PET-OMat-S (machine-learned potential) run on hexagonal Ti2Hf3CN4 (space group No. 187) finished: unit cell volume (10 atoms) = 113.8 Å³
r2SCAN meta-GGA run on rhombohedral CaGa2B2O7 (space group No. 155) finished: unit cell volume (hexagonal axes) = 494.6 Å³, number of atoms in the cell = 36
r2SCAN meta-GGA run on V10FeCo (space group I4/mmm) (remark: doubtful) finished: unit cell volume = 308.4 Å³, number of atoms in the cell = 24
DFT-LDA run on trigonal TaNbC (space group No. 156) finished: conventional cell volume = 40.39 Å³, number of formula units Z = 1
r2SCAN meta-GGA run on orthorhombic Ru3Ga2B2 (space group No. 65) finished: volume of the conventional unit cell = 158.2 Å³, number of atoms in the cell = 14
optB88-vdW run on cristobalite-like GeSe2 (space group I-42d) finished: unit cell volume (12 atoms) = 330.1 Å³, volume per atom = 27.51 Å³
PET-OMat-S (machine-learned potential) run on orthorhombic Sr2Rh2Pt (space group No. 71) finished: unit cell volume (10 atoms) = 230.7 Å³, volume per atom = 23.07 Å³
vdW-DF3-opt2 run on trigonal La2SbI2 (space group No. 164) finished: unit cell volume = 192.8 Å³, number of formula units Z = 1
r2SCAN+D4 run on orthorhombic bismuth selenoiodide (space group No. 62) finished: cell volume V = 403.3 Å³, number of atoms in the cell = 12, volume per atom = 33.61 Å³
PET-MAD-S 1.6 (machine-learned potential) run on trigonal silver fulminate (AgNCO) (space group No. 148) finished: unit cell volume (hexagonal axes) = 1200 Å³, number of formula units Z = 18
EAM (force field) run on Cu3Al5 (space group Fmm2) finished: volume of the unit cell (Z = 4) = 481.9 Å³
MACE-MPA-0 (machine-learned potential) run on orthorhombic In6Ga6As11P (space group No. 38) finished: unit cell volume = 1341 Å³, number of atoms in the cell = 48